First-principles data

formula & space group & theory & remark & result \\
\hline
GaN & - & r2SCAN & - & net moment 0.00 μB/formula unit \\
TlPaO$_{4}$ & I4$_{1}$/a & r2SCAN & - & net magnetic moment 0.00 μB/formula unit \\
SrLaCuTiO$_{6}$ & P2/c & r2SCAN & - & total spin moment per formula unit 0.00 μB \\
KCuH$_{4}$ & I4/mcm & r2SCAN & - & magnetic moment per formula unit 0.00 μB \\
LaMnCoGe$_{2}$ & I$\bar{4}$m2 & HSEsol & other calculations of this phase find no net moment & net moment 5.87 μB/formula unit \\
MnTi(BO3)2 & R-3 & r2SCAN+U & the magnetic order is undecided & net magnetic moment 0.00 μB per formula unit \\
Mn$_{2}$IrO$_{6}$ & C2/m & r2SCAN+U & - & magnetic moment 5.01 μB/formula unit \\
rhombohedral Ba₂LaO₆Ru & R3̄ & RPBE & not the ground state & magnetic moment 3.0 μB/formula unit \\
chalcopyrite AgAlS$_{2}$ & I$\bar{4}$2d & HSE06 & - & net magnetic moment 0.00 μB per formula unit \\
Ce2N2BrCl & P4mm & HSE06 & - & net magnetic moment 0.00 μB per formula unit \\
MnFe2MgN & P4/mmm & LDA & another spin order may be lower & total magnetic moment per formula unit 4.49 μB \\
Mg2ZnCl6 & Cm & r2SCAN & - & magnetic moment 0.00 μB/formula unit \\
ZrGeTe$_{4}$ & Cmc2$_{1}$ & r2SCAN & - & total magnetic moment per formula unit 0.00 μB \\
TiTaFeCo & F-43m & r2SCAN+SOC & another spin order may be lower & net magnetisation per formula unit 1.85 μ_B \\
C$_{2}$SF$_{6}$ & P2$_{1}$/m & r2SCAN+rVV10 & - & magnetic moment 0.00 μB/formula unit \\
Ag$_{12}$AuV$_{11}$F$_{72}$ & P2/m & r2SCAN & - & magnetic moment 0.00 μB/formula unit \\
rutile-type SiO$_{2}$ & - & r2SCAN & - & total magnetic moment per formula unit 0.00 μB \\
GdGeSbO6 & P312 & r2SCAN & - & net moment per formula unit 7.00 μB \\
Ti2MoN4 & P63/mmc & r2SCAN & - & net moment 0.00 μB/formula unit \\
RbLuTe$_{2}$ & P6$_{3}$/mmc & r2SCAN & - & magnetic moment 0.00 μB/formula unit \\
KTlOsF$_{6}$ & C2 & r2SCAN & - & magnetic moment 2.00 μB per formula unit \\
Li$_{8}$Fe$_{3}$N$_{6}$ & P$\bar{4}$m2 & r2SCAN & - & total spin moment 0.00 μB/formula unit \\
trigonal BePtSe₃ & P3m1 & r2SCAN+rVV10 & - & total spin moment 0.03 μB/formula unit \\
Mg14GaAl & P-6m2 & r2SCAN & - & total magnetic moment 0.00 μB/formula unit \\
BaRe2O7 & C2/c & r2SCAN & - & net moment per formula unit 0.00 μB \\
MoCo$_{2}$Al$_{2}$Ge$_{3}$ & P$\bar{1}$ & r2SCAN & - & net magnetic moment 1.18 μB per formula unit \\
LiCaTa$_{2}$O$_{4}$F & P$\bar{6}$c2 & r2SCAN & - & total spin moment 0.00 μB per formula unit \\
TaMoMn2Fe2Al2 & R-3m & r2SCAN & - & magnetic moment 0.00 μB/formula unit \\
ReWCr$_{10}$ & C2/m & LDA & doubtful: the run may have ended in a false, metastable or unconverged electronic or spin state & magnetic moment 0.00 μB per formula unit \\
Zr$_{2}$CrN & R$\bar{3}$m & HSE06 & another spin order may be lower & net magnetic moment 4.32 μB per formula unit \\
CsInSb & P4/nmm & r2SCAN+rVV10 & - & magnetic moment 0.00 μB per formula unit \\
LiLaTe$_{2}$ & I4$_{1}$/amd & r2SCAN+rVV10 & - & net moment per formula unit 0.00 μB \\